Calculated properties

With r2SCAN, we obtain for CaYNi₄ (F-43m, No. 216) a dNN(Ni–Ni) of 2.51 angstrom, a Ca–Ni nearest-neighbor distance of 2.95 angstrom and an Y–Ni nearest-neighbor distance of 2.95 angstrom.
With r2SCAN+rVV10, we obtain for C₆H₃Br₃O₂ (P2₁2₁2₁, No. 19) a H–O nearest-neighbor distance of 0.97 angstrom, a C–H nearest-neighbor distance of 1.08 angstrom, a C–O nearest-neighbor distance of 1.34 angstrom, a dNN(C–C) of 1.38 angstrom and a C–Br nearest-neighbor distance of 1.89 angstrom.
Calculations on Pd₆CuSb (C2/m, No. 12) with r2SCAN yield a Pd–Cu nearest-neighbor distance of 2.66 angstrom, a dNN(Pd–Pd) of 2.67 angstrom and a Pd–Sb nearest-neighbor distance of 2.71 angstrom.
With r2SCAN, we obtain for Ca₃Rh₂Cu (P4/mmm, No. 123) a Ca–Rh nearest-neighbor distance of 2.91 angstrom and a Ca–Cu nearest-neighbor distance of 3.06 angstrom.